* tetragonal Bi<sub>2</sub>HoO<sub>4</sub>Cl (space group P4/mmm): hybrid DFT (HSE06) (remark: 4f levels left out) calculated band gap 2.43 eV
* a-Si-C (38 at.% C, balance Si, 2.430 g/cm3): r2SCAN+rVV10 (remark: a learned potential made the glass) Cahill-Pohl minimum thermal conductivity at 300 K 1.3 W/(m K), Cahill-Pohl minimum thermal conductivity at high temperature 1.8 W/(m K), longitudinal speed of sound 8.65 km/s, transverse speed of sound 5.50 km/s
* tetragonal TiAl<sub>3</sub>(112) on a t-ZrO<sub>2</sub>(100) substrate: r2SCAN+rVV10 with HSE06 band edges (remark: this method failed a lab check: a barrier's change between two metals on one substrate) electron barrier 1.17 eV, hole barrier 4.52 eV
* monoclinic Sc<sub>2</sub>S<sub>3</sub> (space group C2/m), manganese at the scandium position, site 2a: 0 0 0: hybrid DFT (HSE06) transition level above valence band (0/-1) 1.12 eV, transition level below conduction band (0/-1) 0.80 eV
* CaVO3 (space group P21/c): r2SCAN+U (remark: without LO-TO splitting) highest zone-center phonon 743 cm-1
* cubic Bi<sub>2</sub>Pt<sub>3</sub>S<sub>2</sub> (space group I2<sub>1</sub>3): DFT (r2SCAN) plasma frequency 3.02 eV, rms Fermi velocity 6.20 ×10⁵ m/s, resistivity times mean free path 36.0 ×10⁻¹⁶ Ω m²
* Heusler AlCo<sub>2</sub>Ta, -1.5% axial strain in the [110] direction: DFT (r2SCAN) magnetic moment 0.50 μB/atom [experiment: unstrained AlCo2Ta (L2_1, Fm-3m): saturation moment per atom 0.375 μB]
* tetragonal SnZrPo (space group P4/nmm): r2SCAN+rVV10 nearest neighbours (Sn–Sn) 2.93 Å, nearest neighbours (Zr–Sn) 3.08 Å, nearest neighbours (Zr–Po) 3.13 Å
* Ag3SbSe2S2 (space group C2), W on Sb's site: hybrid DFT (HSE06) (remark: further charges may be stable) transition level above valence band (+1/0) 1.06 eV, transition level below conduction band (+1/0) 0.02 eV
* Tl2UF6 (space group Immm): r2SCAN+U bulk over shear modulus 4.82, longitudinal sound speed 2.72 km/s, transverse sound speed 1.10 km/s, mean sound speed 1.24 km/s, Debye temperature 138 K, minimum lattice thermal conductivity 0.38 W/(m K)
* Pt4CuSn (space group C2/m), (100) surface, 8.8 Å film: DFT (r2SCAN) work function 5.11 eV
* Al4BP5 (space group R3m): PET-OMAD-S (machine-learned potential) lowest optical phonon at the zone centre (negative if imaginary) 70.29 cm⁻¹
* tetragonal PdTa<sub>2</sub>Ti (space group P4mm): DFT (r2SCAN) nearest neighbours (Ti–Ta) 2.78 Å, nearest neighbours (Ti–Pd) 2.79 Å, nearest neighbours (Ta–Ta) 2.80 Å
* orthorhombic Au<sub>3</sub>Ag<sub>2</sub>Sb (space group Cmmm): DFT (r2SCAN) states at the Fermi level 0.27 per eV per atom
* orthorhombic Al<sub>4</sub>BaO<sub>7</sub> (space group Pmn2<sub>1</sub>): DFT (r2SCAN) gap slope with pressure 80.1 meV/GPa, calculated gap slope with log volume -3.79 eV, calculated least direct gap slope with log volume -4.53 eV, hydrostatic bulk modulus 47.3 GPa
* orthorhombic GaF<sub>3</sub> (space group Cmcm), evaluated at temperature T = 600 K: DFT (r2SCAN) median free path (heat carriers) 9.9 nm, median speed (heat carriers) 2.7 km/s, median lifetime (heat carriers) 3.1 ps
* monoclinic Pd<sub>2</sub>NiAgO<sub>6</sub> (space group C2/m): DFT (r2SCAN) Curie Weiss temperature -5.3 K
* orthorhombic In<sub>2</sub>Ag<sub>2</sub>Mg<sub>5</sub> (space group Cmce): DFT (r2SCAN) unscreened plasma energy of free electrons 5.78 eV, least unscreened plasma energy over polarisations 5.27 eV, lowest plasmon 10.17 eV, plasmonic quality −ε1/ε2 at 633 nm 1.8, sunlight absorbed by an opaque piece 15 %, daylight through a 10 nm film 22 %
* tetragonal Fr2SrF4 (space group #139): DFT (r2SCAN) mean Bader basin volume (Fr) 41.4 Å³, mean Bader basin volume (Sr) 16.2 Å³, mean Bader basin volume (F) 18.1 Å³
* tetragonal IrFe<sub>3</sub>La<sub>4</sub>Si<sub>4</sub> (space group P-4m2): DFT (r2SCAN) largest atomic moment 1.81 μB, magnetisation 0.01 T, size of the spin polarisation at Fermi level 3 %
* triclinic BaSbF<sub>7</sub> (space group P-1): DFT (r2SCAN) quadrupole coupling size (Sb) 14.9 MHz, highest NQR line (Sb) 4.19 MHz
* tetragonal Al<sub>2</sub>CuPd<sub>3</sub> (space group P4/mmm): DFT (r2SCAN) mean Bader charge (Pd) -1.32 e, mean Bader charge (Cu) 0.16 e, mean Bader charge (Al) 1.90 e
* skutterudite Ru<sub>4</sub>NdSb<sub>12</sub>: DFT (r2SCAN) states at the Fermi level 0.51 per eV per atom
* orthorhombic Zr<sub>6</sub>O<sub>11</sub> (space group Pmm2): DFT (r2SCAN) highest polar longitudinal frequency 709 cm-1